## Fe2Pt8Cu (space group C2/m)
r²SCAN results
DOS at EF: 0.70 per eV per atom

## Au₈Ca₃Pd (space group #160)
r²SCAN results
DOS at EF: 0.36 per eV per atom

## Ga₄LaZn₃ (space group #123)
r²SCAN results
DOS at EF: 0.18 per eV per atom

## Hf8RuTe6 (space group Pmmn)
r²SCAN results
DOS at EF: 0.45 per eV per atom